With r2SCAN+U, we obtain for CaCoTi(PO4)3 [R3c] (remark: without scattering by spins) a BTE-calculated LTC along the a axis at 300 K using r2SCAN+U of 1.95 W m-1 K-1, a lattice thermal conductivity along the b axis at 300 K (BTE, r2SCAN+U) of 1.95 W m-1 K-1, a κL along c at 300 K (r2SCAN+U, phonon BTE) of 1.89 W m-1 K-1, a lattice thermal conductivity along the most conductive direction at 300 K (BTE, r2SCAN+U) of 1.95 W m-1 K-1 and a directionally averaged isotopically pure lattice thermal conductivity κ_lat at 300 K from the Boltzmann transport equation with r²SCAN+U of 1.93 W m-1 K-1.

With r2SCAN+rVV10 with HSE06 band edges, we obtain for R-3m LiRhO2(0001) on R-3m CaCN2(01-12) a ΔEv (LiRhO₂ relative to CaCN₂) of 0.21 eV and a ΔEc (LiRhO₂ relative to CaCN₂) of -1.26 eV.

With HSE06 + SOC, we obtain for Cu₂HgSnSe₂S₂ [#42] a S_undoped(300 K) of -702 uV/K, a S_undoped(600 K) of -330 uV/K and a S_undoped(900 K) of -206 uV/K.

Calculations on MoRu5 [Cmmm] with SevenNet-l3i5 (machine-learned potential) yield a shear modulus (VRH average) of 88.51 GPa, a Young's modulus (Voigt–Reuss–Hill average) of 243.0 GPa, an isotropic Poisson ratio (VRH) of 0.373, a longitudinal sound velocity vl (polycrystalline) of 6.120 km s⁻¹, a vt (polycrystal) of 2.754 km s⁻¹ and a Debye temperature (elastic) of 381.4 K.

With r²SCAN, we obtain for the (110) surface plane of LiSr₃IrO₆ [#15] (terminated by Sr over O, from the bulk band edges) a surface electron affinity χ of 2.2 eV.

With r2SCAN+U, we obtain for MgMnGe₂O₆ [#14] a separation of the two highest valence bands in the VBM spin channel of 0.02 eV.

With r²SCAN, we obtain for LaYIr₂P₂O₂ [#99] a D(EF) of 0.24 per eV per atom.

Calculations on Zr₂TiRu₅B₂ [#127] with r²SCAN yield an absorptive part of the interband relative permittivity at 3 eV of 27 and an absorptive part of the interband relative permittivity at 5 eV of 15.

With r²SCAN, we obtain for BaGaAl [#129] an absorptive part of the interband relative permittivity at 3 eV of 18 and an absorptive part of the interband relative permittivity at 5 eV of 4.7.

Calculations on crystalline HfMoC₂/HfSiO₄, interfacial oxygen 2 nm⁻² with r2SCAN with HSE06 band edges (remark: a learned potential made the glass; doubtful) yield a hole barrier height of 3.252 eV.

Calculations on Tl₂CeDySe₄ [#10] with r2SCAN+rVV10 yield an electron effective mass m* of 8.50 m₀.

With HSE, we obtain for CuBSe2 [Pna21] a calculated band gap of 2.7 eV.

Calculations on Ba3InAlSi2 [Imm2] with r²SCAN yield an average interband dielectric loss factor ε″ over the 800–2500 nm band of 9.5.

Calculations on a defect pair of an O atom occupying a N lattice site and a N vacancy defect in β-silicon nitride with HSE yield a metastable trap level Et − Ev (2+/+) of 2.30 eV, a metastable trap depth Ec − Et (2+/+) of 3.48 eV, a metastable trap level Et − Ev (+/0) of 1.70 eV and a metastable trap depth Ec − Et (+/0) of 4.07 eV.

With HSE, we obtain for a F atom occupying a S lattice site in Ag₂CdSnSe₂S₂ [#42] a trap level Et − Ev (+/0) of 0.89 eV and a trap depth Ec − Et (+/0) of 0.01 eV.

Calculations on KRbAl2Se4 [Pm] with PET-OMAD-S (machine-learned potential) yield a mean atomic volume of 33 Å3/atom.